Calculated properties

| Formula | Symmetry | Functional | Width of hyperbolic range [eV] | Mean interband ε2 from 800 to 2500 nm |
|---|---|---|---|---|
| Pd6SbAs2 | C2/m | r²SCAN | 0.00 | 50 |
| MgPdZn2 | Pmmn | r²SCAN | 0.00 | 34 |
| K2NiF4-type RuBa<sub>2</sub>O<sub>4</sub> | I4/mmm | r²SCAN | 0.89 | 0.03 |
| InZn<sub>8</sub> | I4/mmm | r²SCAN | 0.00 | 15 |
| Bi<sub>2</sub>PtPdSr | P2<sub>1</sub>/m | r²SCAN+rVV10 | 0.00 | 32 |
| Ga<sub>4</sub>PdRu<sub>2</sub> | I4/mmm | r²SCAN | 0.00 | 26 |
| Al<sub>3</sub>RuZr<sub>2</sub> | R-3m | r²SCAN | 0.00 | 45 |
| CaCu5-type Ir<sub>5</sub>Th | - | r²SCAN | 0.00 | 66 |